According to r²SCAN, a self-trapped electron in α-BaZn2As2 in Pnma (remark: no self-trapped carrier was found) has a trapping energy of 0.00 eV.
At the r²SCAN+rVV10 level, a hole trapped by its own lattice distortion in BaS3 in P-42_1m, tetragonal shows a trapping energy of 0.08 eV, a level above valence band of 0.47 eV and a distortion energy of 0.39 eV.
At the r²SCAN level, a hole trapped by its own lattice distortion in cubic antiperovskite Ca3GeO (remark: no self-trapped carrier was found) shows a trapping energy of 0.00 eV.
At the r²SCAN level, a self-trapped electron polaron in pyrochlore Hf2La2O7 (remark: the carrier may be free) shows a trapping energy of 0.65 eV, a level below conduction band of 2.10 eV, a distortion energy of 1.45 eV and a hopping barrier of 0.35 eV.
At the r²SCAN level, a hole trapped by its own lattice distortion in NbKS2 in P6_3/mmc, hexagonal (remark: no self-trapped carrier was found) shows a trapping energy of 0.00 eV.
At the r²SCAN level, a self-trapped hole in Ag3Sn2Ge3P6 in I-43m (remark: no self-trapped carrier was found) shows a trapping energy of 0.00 eV.
According to r²SCAN, a self-trapped hole in Ag2BiSbSe4 in Imma (remark: no self-trapped carrier was found) has a trapping energy of 0.00 eV.
At the r²SCAN+rVV10 level, a self-trapped electron polaron in stannite HgCu2SiTe4 in I-42m, tetragonal (remark: no self-trapped carrier was found) shows a trapping energy of 0.00 eV.
According to r²SCAN+rVV10, a self-trapped electron in Hg2BeTe3 in Cmc21 (remark: no self-trapped carrier was found) has a trapping energy of 0.00 eV.
At the r²SCAN level, a self-trapped electron polaron in BeLiP in P4/nmm, tetragonal (remark: no self-trapped carrier was found) shows a trapping energy of 0.00 eV.
According to r²SCAN, a hole trapped by its own lattice distortion in ZnAgAsO4 in I-4, tetragonal has a trapping energy of 0.72 eV, a level above valence band of 1.59 eV, a distortion energy of 0.87 eV and a hopping barrier of 0.36 eV.
At the r²SCAN level, a self-trapped electron in KNb3O8 in Cmcm shows a trapping energy of 0.02 eV, a level below conduction band of 0.78 eV and a distortion energy of 0.76 eV.